Computed values

crystal; symmetry; theory; spin contribution to the total magnetic moment with SOC [μB per formula unit]
intermetallic HfV6Ga6; Immm; r2SCAN meta-GGA; 0.90
AuC2GeSc4; P-6m2; r2SCAN meta-GGA; 0.54
lanthanum silver telluride (La6AgTe8); R-3; r2SCAN+rVV10; 1.12
La3SbP; Pnma; r2SCAN+rVV10; 0.92
AsBiO6Yb2; Cmc21; r2SCAN meta-GGA; 0.25
Ba6OSb3; Cmc21; r2SCAN+rVV10; 0.92
Ge2La5Te; I4/mcm; r2SCAN meta-GGA; 2.90
intermetallic Ba4PdPt; C2/c; r2SCAN+rVV10; 0.42
cesium strontium plutonium oxide (Cs2SrPu3O12); P-1; r2SCAN+U; 1.91
barium indium bismuth arsenide (Ba2InBiAs); P21/m; r2SCAN+rVV10; 0.29
intermetallic Ti4TaBi2; I4/mcm; r2SCAN meta-GGA; 0.42
potassium neptunium molybdenum oxide (K4Np3MoO12); Im-3m; r2SCAN meta-GGA; 2.80
barium bismuth antimonide (Ba5Bi2Sb); Pbam; r2SCAN+rVV10; 0.94
Ba12Pd6Au; Im-3; r2SCAN meta-GGA; 2.86
intermetallic Pd12Au3Al; P4/mmm; r2SCAN meta-GGA; 0.66
potassium sodium plutonium oxide (K4NaPu3O12); C2/m; r2SCAN+U; 2.74
As3Sb3Sc10; P-62m; r2SCAN meta-GGA; 2.52
intermetallic Ba8Mg2Au; C2/m; r2SCAN meta-GGA; 1.52
GeLa2Rh4Sb3; P-4m2; r2SCAN meta-GGA; 0.65
intermetallic Zr3Ni8Au; P3m1; r2SCAN meta-GGA; 0.20
La3NSb; P63/mmc; r2SCAN+rVV10; 0.58
strontium uranium nitride (Sr3U4N9); R3; r2SCAN meta-GGA; 0.88
silver platinum chloride (Ag3PtCl8); C222; r2SCAN+rVV10; 0.19
Nb5Te8; C2/m; r2SCAN+rVV10; 1.78
Y6PaO12; R-3; r2SCAN meta-GGA; 0.98